When orthorhombic BaEu$_{2}$NiO$_{5}$ in Immm is calculated with r2SCAN+U, the bulk modulus is 133 GPa.
When triclinic AgPd(BF$_{4}$)F$_{2}$ in P1 is calculated with hybrid DFT (HSE06), the computed least direct gap is 3.10 eV, the computed band gap with spin-orbit coupling is 2.96 eV and the computed least direct gap with spin-orbit coupling is 2.99 eV.
We ran DFT (r2SCAN) on monoclinic Cs$_{3}$NaMg$_{2}$Pb$_{2}$ in Pm and found that its energy above hull is 46 meV/atom, its cohesive energy is 1.72 eV/atom, its density is 3.98 g/cm³ and its formation energy with spin-orbit coupling is -0.221 eV/atom.
When monoclinic CaHfSiO$_{5}$ in C2/c is calculated with optB86b-vdW+U, the mean electron mass is 0.72 m_e.
We ran DFT (r2SCAN) on monoclinic Y$_{2}$MgAg$_{6}$ in C2/m and found that its resistivity times mean free path along worst axis is 18.8 ×10⁻¹⁶ Ω m².
When tetragonal TiNbC in I4$_{1}$md (constrained to the TiVC lattice) is calculated with DFT (r2SCAN), the phonon-limited resistivity at 300 K is 39.1 μΩ cm.
When orthorhombic AuNCO in Cmcm (constrained to the AgNCO lattice) is calculated with r2SCAN+D3(BJ), the computed smallest direct gap is 1.260 eV.
We ran DFT (r2SCAN) on orthorhombic YScIr$_{2}$Ge$_{4}$ in Immm and found that its states at Fermi level with spin-orbit coupling is 0.33 per eV per atom.
We ran DFT (r2SCAN) on rhombohedral K$_{2}$TlSc$_{3}$F$_{12}$ in R$\bar{3}$m and found that its nearest neighbours (Sc–F) is 1.96 Å, its nearest neighbours (K–F) is 2.57 Å and its nearest neighbours (Tl–F) is 2.83 Å.
When tetragonal Hg$_{4}$Te$_{3}$S in P$\bar{4}$m2 is calculated with HSE06 with spin–orbit coupling, the undoped carriers of each sign (300 K) is 9e+17 per cm³, the undoped carriers of each sign (600 K) is 3.9e+18 per cm³ and the undoped carriers of each sign (900 K) is 8.9e+18 per cm³.
We ran WC on WNi3 in I4/mmm and found that its computed band gap is 0.00 eV.
When orthorhombic ZnMnO(AsO$_{4}$) in Pnma is calculated with hybrid DFT (HSE06), the computed band gap is 2.58 eV.
We ran DFT (r2SCAN) on HfRhNiZn in I-4m2 and found that its density of states within about 0.2 eV of the Fermi level is 0.321 states/eV per atom and its mean Fermi velocity is 6.127 10⁵ m/s.
When p-type carriers in trigonal Sr$_{3}$Al$_{3}$Ge$_{2}$SbO$_{14}$ in P321 is calculated with r2SCAN with spin–orbit coupling (remark: The holes are so heavy that they may hop rather than move in bands, which the calculation assumes), the Seebeck coefficient at 300 K (doping 1e+18 per cm³) is 745 μV/K, the Seebeck coefficient at 300 K (doping 1e+19 per cm³) is 547 μV/K, the Seebeck coefficient at 300 K (doping 1e+20 per cm³) is 350 μV/K and the Seebeck coefficient at 300 K (doping 1e+21 per cm³) is 163 μV/K.
When rhombohedral Li$_{6}$IrO$_{6}$ in R$\bar{3}$ is calculated with DFT (r2SCAN), the Neel temperature is 43 K, the mean field temperature is 69 K, the Curie Weiss temperature is -111 K, the magnon bandwidth is 13 meV, the fastest magnon speed is 6.5 km/s and the slowest magnon speed is 2.4 km/s.
When holes in the valence band of Ag2HgSnTe3S in Cm is calculated with HSE06 with spin–orbit coupling, the highest power factor over relaxation time (300 K) is 11 ×10¹⁰ W/(m K² s), the highest power factor over relaxation time (600 K) is 32 ×10¹⁰ W/(m K² s) and the highest power factor over relaxation time (900 K) is 50 ×10¹⁰ W/(m K² s).
When tetragonal Mg$_{3}$MoPd$_{12}$ in P4/mmm is calculated with DFT (r2SCAN), the mean Bader basin volume (Mg) is 5.4 Å³, the mean Bader basin volume (Mo) is 13.2 Å³ and the mean Bader basin volume (Pd) is 17.7 Å³.
We ran DFT (r2SCAN) on FrCuF5 in Immm and found that its hole mass (along a) is 0.20 m_e, its hole mass (along c) is 14 m_e and its hole mass (along b) is 24 m_e.
We ran DFT (r2SCAN) on monoclinic NiPd$_{4}$Pt in C2/m and found that its states at the Fermi level per eV per atom of its element (Ni 3d) is 0.66, its states at the Fermi level per eV per atom of its element (Pd 4d) is 0.97 and its states at the Fermi level per eV per atom of its element (Pt 5d) is 1.02.
We ran DFT (r2SCAN) on bixbyite-type promethia (evaluated at temperature T = 600 K) and found that its median free path (heat carriers) is 69 nm, its median speed (heat carriers) is 2.7 km/s and its median lifetime (heat carriers) is 21 ps.
When monoclinic Sr$_{2}$Rh$_{2}$Zn$_{3}$ in C2/m is calculated with DFT (r2SCAN), the colour CIELAB (L*) is 78, the colour CIELAB (a*) is 0.00, the colour CIELAB (b*) is 4 and the colour CIELAB (C*) is 4.
We ran HSE06 with spin–orbit coupling on p-type carriers in tetragonal SrCaO$_{2}$ in I4$_{1}$/amd and found that its Seebeck coefficient at 600 K (doping 1e+18 per cm³) is 829 μV/K, its Seebeck coefficient at 600 K (doping 1e+19 per cm³) is 631 μV/K, its Seebeck coefficient at 600 K (doping 1e+20 per cm³) is 434 μV/K and its Seebeck coefficient at 600 K (doping 1e+21 per cm³) is 247 μV/K.
We ran r2SCAN+rVV10 on ZnTe(110) [F$\bar{4}$3m]/BaMg$_{2}$Bi$_{2}$(0001) [P$\bar{3}$m1] and found that its work of separation is 0.49 J/m², its shortest distance across is 2.75 Å and its interface dipole is 0.82 eV.
We ran r2SCAN+U on monoclinic Ti$_{2}$WO$_{6}$ in P2$_{1}$/c and found that its energy of formation is -2.85 eV/atom.
When BaPt2Ge2 in C2/m is calculated with DFT (r2SCAN), the electrons per atom (filled shells, Ba 5p) is 6.0, the band centre from the Fermi level (filled shells, Ba 5p) is -13.84 eV, the electrons per atom (filled shells, Pt 5d) is 9.0, the band centre from the Fermi level (filled shells, Pt 5d) is -3.69 eV, the electrons per atom (filled shells, Ge 4s) is 1.6 and the band centre from the Fermi level (filled shells, Ge 4s) is -8.59 eV.
When a neutral Ti vacancy in TiCu2Sb in P4/mmm (32-atom cell, from the pure elements) is calculated with MACE-MPA-0 (machine-learned potential), the defect formation energy is 1.10 eV.
When monoclinic Tl$_{3}$TmSc$_{2}$Se$_{6}$ in C2/m is calculated with r2SCAN+rVV10, the mean electron mass is 1.10 m_e.
We ran DFT (r2SCAN) on trigonal KLiTiF$_{6}$ in P312 and found that its field gradient Vzz (K) is -1.57 ×10²¹ V/m², its field gradient's asymmetry (K) is 0.00, its quadrupole coupling size (K) is 2.29 MHz, its highest NQR line (K) is 1.14 MHz, its field gradient Vzz (Li) is -0.027 ×10²¹ V/m² and its field gradient's asymmetry (Li) is 0.00.
We ran DFT (r2SCAN) on the Sc 2p core level of cubic Sc2O3 in Ia-3 (reference: scandium, in space group 194) and found that its binding energy from the valence band top is 398.38 eV, its binding energy shift is 0.08 eV, its initial state part of the shift is -2.62 eV and its screening part of the shift is 2.69 eV.
We ran r2SCAN+U on the (101) surface of tetragonal Ba$_{2}$FeGe$_{2}$O$_{7}$ in P$\bar{4}$2$_{1}$m (terminated by O over Ba, 2 O, Ge and FeO) and found that its outer atoms move out from slab middle (O) is -0.15 Å.
We ran DFT (r2SCAN) on tetragonal InScCu$_{2}$O$_{2}$Te$_{2}$ in P4mm (pressurized to 15 GPa) and found that its lowest optical phonon at the zone centre (negative if imaginary) is 78.94 cm⁻¹.
When monoclinic Ti$_{5}$Co$_{2}$Pd$_{13}$ in C2/m (double counting: fixed, bands: pbesol, kelvin: 600) is calculated with PBEsol+DMFT at 600 K with a fixed double counting, the magnetic ions' share of the states at the poorer edge of the gap by DMFT, taken as 0 if there is no gap or a wide band sets it is 0.00 %.